First-principles data

At the PBEsol level, Fe$_{2}$CoB$_{2}$ (Immm) (at 5 GPa) shows a computed bandgap of 0.0 eV.
According to HSE06, aluminum vanadate (AlVO$_{4}$) (I-4) has a computed bandgap of 5.0 eV.